Crystal, Space group, Case, Method, Remark, Result, observed
Ni₃PdPt, Imm2, -, HSE06, -, magnetic moment 0.67 μ_B/atom, -
ZnAg₂SiSe₄, I4̄, -, PBEsol, -, atomic volume 23.5 Å3/atom, -
BaMoO₃(110) [Pm3̄m]/CrSb(101̄0) [P6₃/mmc] stack, -, -, r2SCAN+rVV10, -, minimum distance across the interface d_min 1.88 Å; ΔΦ (film relative to the substrate) -1.49 eV, -
CrAgF₆, P1̄, -, r2SCAN+U+rVV10, -, formation enthalpy -2.15 eV/atom, -
HfBaN₂, P4/nmm, "V_Hf defect, in the growth that favours it most", r2SCAN with HSE06 band edges, -, defect formation energy of the +4 charge state for EF at the valence band edge 4.61 eV; defect formation energy of the +2 charge state for EF at the valence band edge 3.85 eV; defect formation energy of the 0 charge state for EF at the valence band edge 5.43 eV; defect formation energy of the -1 charge state for EF at the valence band edge 6.52 eV, -
HgZnS2, I-42d, -, r2SCAN, -, K/G 2.87; longitudinal sound velocity vL 4.05 km s⁻¹; vt 1.97 km s⁻¹; Debye-averaged speed of sound 2.22 km s⁻¹; Debye temperature 234 K; minimum lattice thermal conductivity 0.56 W/m·K, -
C₁₂H₁₀Br₂O₃, P1̄, -, r2SCAN+rVV10 shifted to the HSE06 gap, -, zero-frequency electronic refractive index 1.75; electronic contribution to the dielectric constant 3.05; n(589 nm) 1.78; birefringence Δn at long wavelengths 0.240; Δn at 589 nm 0.270; V-number 33, -
Mn₃MoHf₂, R3̄m, -, r2SCAN, "metallic, and in good metals electrons carry most of the heat", K/G 1.89; longitudinal sound velocity vL 4.88 km s⁻¹; vt 2.72 km s⁻¹; Debye-averaged speed of sound 3.02 km s⁻¹; Debye temperature 361 K; minimum lattice thermal conductivity 0.92 W/m·K, -
zeta-Sn₃Cu₁₀, P6₃/m, -, r2SCAN, -, dip position in the reflection spectrum 500 nm; dip reflectivity R_dip 56 %, -
TaSn₂ScO₆, Fm3̄m, -, LDA, -, atomic volume 12.8 Å3/atom, -
Rb3Ac2BiS6, C2/m, "N on S's site, site 8j at 0.23 0.34 0.71", r2SCAN+rVV10 with HSE06 band edges, -, ZPL (e⁻ capture at q = 0) 2.82 eV; lattice relaxation energy for electron capture by the 0 charge state 0.76 eV; average phonon energy ⟨ħω⟩ for electron trapping at a defect of charge 0 21 meV; Huang–Rhys factor (lower bound) for electron capture in the 0 charge state 35.5; classical barrier for electron capture by multiphonon emission at a center of charge 0 1.39 eV; peak photon energy emitted if electron capture by the 0 charge state is radiative 2.06 eV, -
(ZrₓHf₁₋ₓ)₂Si (x = 0.75), I4/mcm, random mixed crystal, r2SCAN, -, energy of mixing 2.3 meV per atom; mixing enthalpy interaction parameter 0.019 eV per shared site; calculated density 7.34 g cm⁻³; volume expansion relative to Vegard's rule 0.0 %, -
Ca₂K₂SbAs, P4mm, -, HSE06, -, theoretical energy gap 2.20 eV, -
VB, Pnma, -, LDA, doubtful: it includes the strain energy of another functional's geometry, formation enthalpy -0.91 eV/atom, "VB (Cmcm): formation enthalpy -138.49 kJ/mol, or -0.71768 eV/atom (298 K)"
alpha-Ta, -, "+2% uniaxial strain along [001], other dimensions held", PET-OMat-S (machine-learned potential), -, elastic strain energy 4.886 meV per atom; applied uniaxial stress (σ > 0 for tension) 4.267 GPa, -
InWO4F, C2/m, -, N12-SX, -, theoretical largest gap near EF 6.356 eV; theoretical occupied-unoccupied gap 6.356 eV, -
InAu₆Ag₅, Immm, -, r2SCAN, -, occupation n_4d per Ag atom 9.9; band center ε_4d − EF of occupied Ag states -4.70 eV; occupation n_5d per Au atom 9.8; band center ε_5d − EF of occupied Au states -4.48 eV; occupation n_5s per In atom 1.4; band center ε_5s − EF of occupied In states -6.16 eV, -
ZnCu₃Y₂, Fmmm, -, r2SCAN, -, zinc electric field gradient (Vzz) 8.14 ×10²¹ V/m²; EFG asymmetry (Zn) 0.09; modulus of the zinc nuclear quadrupole coupling e²Qq/h 24.0 MHz; highest Zn NQR frequency 7.19 MHz, -
Pd₅MgCaP₂, P4/mmm, -, r2SCAN, -, spectral width of the hyperbolic regime 0.00 eV; mean interband ε″ (800–2500 nm) 40, -
wurtzite ZnO, P63mc, Cu on Zn's site next to S on O's site, HSE06, Cu_Zn–S_O can rearrange into a lower defect; at or just beyond a band edge in HSE06, transition level ε(0/1-) measured from the VBM 2.60 eV; transition level ε(0/1-) measured down from the CBM -0.07 eV, -
Ta₂O₁₁Se₂, R3̄m, -, r2SCAN+rVV10, -, mean Bader basin volume V_Bader of Ta 9.0 Å^3; mean Bader basin volume V_Bader of Se 7.7 Å^3; mean Bader basin volume V_Bader of O 15.9 Å^3, -
C5H5N3O4, P21/c, -, r2SCAN+rVV10, -, theoretical minimum direct band gap 3.12 eV, -
CdIn2GeO6, R3, "neutral In vacancy (site 1 of 2), 40-atom cell, from the pure elements", PET-OMat-S (machine-learned potential), -, energy of formation 7.64 eV, -
Ag2(SH)Cl, P4mm, -, r2SCAN+rVV10, -, energy above the hull (EAH) 37 meV per atom; cohesive energy (E_coh) 2.93 eV/atom; calculated density 5.21 g cm⁻³, -
FeW₆Ti, R3̄m, -, r2SCAN, -, incompressibility 268 GPa, -
CoMnNa₂H₆, Fm3̄m, -, r2SCAN, -, atomic volume 9.0 Å3/atom, -
Bi₂ScCs₃, Ibam, -, r2SCAN shifted to the HSE06 gap + SOC, -, zero-frequency electronic refractive index 2.70; electronic contribution to the dielectric constant 7.27; n(589 nm) 2.86; birefringence Δn at long wavelengths 0.232; Δn at 589 nm 0.216; absorption threshold for vertical transitions at α = 1 μm⁻¹ 1.21 eV, -
KCe(CO3)(PO4), P21, -, r2SCAN, -, energy above the hull (EAH) 24 meV per atom; cohesive energy (E_coh) 5.76 eV/atom; calculated density 3.51 g cm⁻³, -
In2AsP, P-4m2, holes, r2SCAN + SOC, "The undoped crystal's own electrons and holes change the coefficient by 10 μV/K or more up to 10¹⁸ per cm³ at 600 K and up to 10¹⁹ at 900 K, and the second set's often at heavier doping and lower temperature too. Those values hang on the gap, and on giving electrons and holes the same relaxation time. r2SCAN usually makes a gap too narrow. HSE06 gives these bands a gap of 0.81 eV", maximum power factor divided by relaxation time at room temperature with a Seebeck coefficient magnitude of at least 100 μV/K 7.7 ×10¹⁰ W/(m K² s); maximum power factor divided by relaxation time at 600 K with a Seebeck coefficient magnitude of at least 100 μV/K 34 ×10¹⁰ W/(m K² s), -
Co₂YBaO₅, P1, -, r2SCAN+U, -, volume magnetization μ0M 0.062 T; spin polarisation at the Fermi level 1 %, -
TeSe₂, C2/m, +1% uniaxial strain along [001], r2SCANh, -, theoretical smallest valence-to-conduction band gap at the same k-point 1.206 eV, -
GaZn₂AgO₄, I4̄2m, -, r2SCAN + SOC, "The undoped crystal's own electrons and holes change the coefficient by 10 μV/K or more up to 10¹⁹ per cm³ at 600 K and up to 10²⁰ at 900 K, and the second set's often at heavier doping and lower temperature too. Those values, of which some even have their sign reversed, hang on the gap, and on giving electrons and holes the same relaxation time. r2SCAN usually makes a gap too narrow. HSE06 gives these bands a gap of 1.60 eV", Seebeck coefficient S of the undoped material at room temperature -605 μV/K; Seebeck coefficient S of the undoped material at 600 K -292 μV/K; Seebeck coefficient S of the undoped material at 900 K -202 μV/K, -